DFT (PBEsol) run on tetragonal copper aluminum gallium selenide (Cu2AlGaSe4) (space group I-4) finished: onset of strong absorption (10 per μm) = 1.762 eV, reflectance at 589 nm = 33.93 %, refractive index at 589 nm = 3.329, extinction coefficient at 589 nm = 1.188, refractive index at 193 nm = 2.233, extinction coefficient at 193 nm = 2.301
DFT (r2SCAN) run on cubic manganese cobalt boride (Mn2Co21B6) (space group Fm-3m) finished: mean on site force constant (Mn) = 140 N/m, mean on site force constant (Co) = 177 N/m, mean on site force constant (B) = 158 N/m
r2SCAN with HSE06 band edges run on orthorhombic Ag2O3 (silver(III) oxide) (space group Fdd2), Co-for-Ag substitution (CoAg), Δμ from equilibrium with the host's decomposition products (remark: further charges may be stable) finished: formation energy with Fermi level at valence band top (charge 0) = 1.02 eV
r2SCAN+rVV10 with HSE06 band edges run on tetragonal ThNBr (thorium nitride bromide) (space group P4/nmm), Tm-for-Th substitution (TmTh), growth conditions giving the lowest defect formation energy finished: formation energy with Fermi level at valence band top (charge +3) = -1.11 eV, formation energy with Fermi level at valence band top (charge +1) = 1.56 eV, formation energy with Fermi level at valence band top (charge -1) = 2.44 eV
DFT (r2SCAN) run on Fe3Al (space group Fm-3m) finished: volume = 12.1 Å³ per atom
r2SCAN+D3(BJ) run on monoclinic MgP2O6 (magnesium metaphosphate) (space group C2/m), lattice parameters set to MgAs2O6 values finished: lowest optical phonon at the zone centre (negative if imaginary) = -437.6 cm⁻¹, mean electronic relative permittivity = 2.698, long-wavelength refractive index (mean over directions) = 1.643 [experimental value: unstrained MgP2O6 (amorphous): refractive index 1.4974 (at 546.1 nm)]
hybrid DFT (HSE06) run on tetragonal Pd-Cu-Sn compound Pd2CuSn (space group I4/mmm), biaxial ε∥ = -1.5%, (010) plane finished: lowest optical phonon at the zone centre (negative if imaginary) = 92.56 cm⁻¹
DFT (r2SCAN) run on Ca2SeS (space group P4/mmm) finished: energy of formation = -2.38 eV per atom
DFT (r2SCAN) run on Ti4Ir2O (space group Fd-3m) finished: field gradient Vzz (O) = 0.82 ×10²¹ V/m², field gradient's asymmetry (O) = 0.00, quadrupole coupling size (O) = 0.506 MHz, highest NQR line (O) = 0.152 MHz
rMS-RPBEl run on trigonal barium disilicide (space group P-3m1), +1.5% biaxial (0001) strain at constant perpendicular cell length finished: density of states within about 0.2 eV of the Fermi level = 0.266 states/eV per atom, mean Fermi velocity = 5.558 10⁵ m/s, energy relative to the unstrained cell = 5.010 meV/atom, mean in-plane stress, positive in tension = 2.096 GPa
DFT (r2SCAN) run on Ce2ReC2 (space group Pnma) finished: largest spin moment within a sphere = 0.60 μB, best other order less best altermagnet = -16 meV per magnetic atom
hybrid DFT (HSE06) run on PaTaMn2H6 (space group R-3m) finished: calculated gap of one spin = 1.53 eV